Calculated properties

At the r²SCAN+rVV10 level, Na2Si2Se5 (space group Cmcm) shows a CBM effective mass of 0.81 m_e.
According to DFT (r2SCAN), CaMn2P2(101) (space group I4/mmm) (P-terminated, with Mn beneath, from the bulk band edges) has a surface electron affinity of 4.48 eV.